{"formula": "MgCdSi2As4", "sg": "I-4", "xc": "r2SCAN", "isochoric specific heat capacity (298 K) [J/g·K]": 0.364}
{"formula": "vacancy-ordered double perovskite Rb2TeCl6", "sg": "Fm-3m", "xc": "r²SCAN+rVV10", "isochoric specific heat capacity (298 K) [J/g·K]": 0.422}